Computed values

We ran r²SCAN+rVV10 on hexagonal germanium monosulfide in P6$_3$mc, No. 186 (at 300 K) and found that its frequency ω at which the normalized cumulative κ$_L$ reaches 50% is 62 cm⁻¹ and its frequency ω at which the normalized cumulative κ$_L$ reaches 90% is 112 cm⁻¹.

When rhombohedral Zn$_4$Hg$_2$S$_5$Se in R3m, No. 160 is calculated with DFT (PBEsol) (remark: without LO-TO splitting), the highest phonon wavenumber at q = 0 (without LO–TO splitting) is 332 cm⁻¹.

When hexagonal ordered Sr$_{0.5}$Ca$_{0.5}$GaSi in P6$_3$/mmc, No. 194 is calculated with DFT (r2SCAN), the absorption cross section per particle volume (C$_{abs}$/V) for a small sphere immersed in water, 400 to 700 nm is 14 μm²/μm³ and the absorption cross section per particle volume (C$_{abs}$/V) for a small sphere immersed in water, 700 to 1350 nm is 7.0 μm²/μm³.

We ran DFT (r2SCAN) on orthorhombic ZnLa$_2$ in Pnma, No. 62 and found that its unscreened plasma energy of the conduction electrons is 1.78 eV, its minimum Drude plasma frequency over polarization directions is 1.73 eV, its position of the lowest plasmon resonance is 11.40 eV, its LSPR quality factor −ε′/ε″ (λ = 633 nm) is 0.38, its total solar absorptance of an opaque surface is 33 % and its daylight transmittance of a 10 nm film is 19 %.